Simulation summary

Crystal & Symmetry & Theory & Result \\
\hline
triclinic Ag2VO2(AsO4) & No. 2 & r2SCAN & unit cell volume (Z = 2) 261.4 Å³; volume per atom 13.07 Å³ \\
tetragonal NiGa4 & No. 139 & PBEsol & unit cell volume 166.6 Å³; number of formula units Z 2; volume per atom 16.66 Å³ \\
tetragonal Cd2Au & No. 140 & MACE-MPA-0 (machine-learned potential) & unit cell volume (12 atoms) 260.4 Å³ \\
wurtzite ZnSe & - & r2SCAN & cell volume V 91.02 Å³; number of formula units Z 2; volume per atom 22.76 Å³ \\
ZrSeS & P-3m1 & r2SCAN+rVV10 & unit cell volume (Z = 2) 145.3 Å³ \\
trigonal ordered Sc0.5Ga0.5N & No. 156 & LDA & volume of the conventional unit cell 50.03 Å³; number of atoms in the cell 4 \\
orthorhombic Cu3In2Sn & No. 38 & r2SCAN & volume of the unit cell (Z = 2) 219.6 Å³ \\
tetragonal Th3Si2 & No. 127 & r2SCAN & cell volume V 257.2 Å³; number of formula units Z 2 \\
orthorhombic Sr23HgSi8O40 & No. 25 & r2SCAN & cell volume (Z = 1) 1020 Å³; volume per atom 14.17 Å³ \\
tetragonal MgCu2 & No. 139 & PBE+D3(BJ) & volume of the conventional unit cell (Z = 2) 80.90 Å³ \\
tetragonal Mn2Ni2BiAs & No. 122 & r2SCAN & unit cell volume 398.6 Å³; number of atoms in the cell 24 \\
rhombohedral ordered In0.5Ga0.5S & No. 160 & LDA & volume of the unit cell (hexagonal axes, 12 atoms) 272.0 Å³ \\
tetragonal ordered Mg0.5Hg0.5S & No. 115 & PBEsol & unit-cell volume 95.56 Å³; number of atoms in the cell 4 \\
ScRhCoSi2 & F222 & r2SCAN & conventional cell volume (60 atoms) 866.6 Å³ \\
rhombohedral CsBaN3O6 & No. 146 & PBEsol+D3(BJ) & unit cell volume (hexagonal axes, 33 atoms) 593.4 Å³ \\
trigonal CoNiV2Sb4 & No. 164 & PBEsol & cell volume (8 atoms) 142.3 Å³ \\
SrCd4 & I4/mmm & r2SCAN & unit cell volume 267.7 Å³; number of atoms in the cell 10 \\
monoclinic Sr2Bi2O2Se3 & No. 12 & PET-OMAD-S (machine-learned potential) & cell volume V (Z = 2) 430.5 Å³ \\
Zr6RuIn2 & P-62m & r2SCAN-L & unit cell volume 198.0 Å³; number of atoms in the cell 9; volume per atom 22.00 Å³ \\
Sr2YSc2O6 & I4/mmm & r2SCAN & volume of the unit cell (22 atoms) 316.8 Å³ \\
trigonal SrAlSnH & No. 156 & PET-OMAD-S (machine-learned potential) & unit cell volume (Z = 1) 85.63 Å³ \\
tetragonal Ti4ZnAl3 & No. 123 & r2SCAN & unit cell volume (Z = 1) 127.5 Å³ \\
orthorhombic Sr2Nb2O7 & No. 36 & SevenNet-0 (machine-learned potential) & unit cell volume 636.6 Å³; number of atoms in the cell 44 \\
CeMg2Si2-type BaPd2As2 & - & r2SCAN & volume of the conventional unit cell (5 atoms) 111.5 Å³ \\